We ran r²SCAN on CuRu5Nb2B2 in P4/mbm, #127 and found that its electric field gradient V_zz at Nb is 3.49 ×10²¹ V/m², its quadrupole asymmetry parameter for niobium is 0.02, its unsigned quadrupole coupling constant (QCC) of Nb is 27.0 MHz, its highest Nb NQR frequency is 4.50 MHz, its electric field gradient V_zz at Cu is 0.16 ×10²¹ V/m² and its quadrupole asymmetry parameter for copper is 0.00.
When ZnNi5Se in P4/mmm, #123 is calculated with r²SCAN, the electric field gradient V_zz at Zn is -0.99 ×10²¹ V/m², the quadrupole asymmetry parameter for zinc is 0.00, the unsigned quadrupole coupling constant (QCC) of Zn is 2.92 MHz, the highest Zn NQR frequency is 0.877 MHz, the electric field gradient V_zz at Se is 2.90 ×10²¹ V/m² and the quadrupole asymmetry parameter for selenium is 0.00.